Computed values

r2SCAN predicts that Br hopping between interstitial positions in BAs (F-43m, #216) (zinc-blende, q=+1) has a migration barrier (in all three dimensions) of 1.16 eV. r2SCAN predicts that C-vacancy-assisted migration of C-site N in SiC (3C, q=+2, unpaired electrons: 1) (remark: this method missed its lab check) has a migration barrier (in all three dimensions) of 4.55 eV. r2SCAN+U on a learned potential's paths gives Vac_Ag migration in AgCoPaO4 (Imma, #74) (ion charge: 1, path: the easiest) a migration barrier of 0.39 eV. RPA+ on r2SCAN's orbitals predicts that In-vacancy-assisted migration of In-site Si in In2O3 (bixbyite, q=-2) (remark: this method missed its lab check) has a migration barrier (in all three dimensions) of 2.09 eV.